TlInS2 (thallium indium disulfide) (space group I4/mcm, #140) by HSEsol => conventional cell volume 398.7 Å³, number of formula units Z 4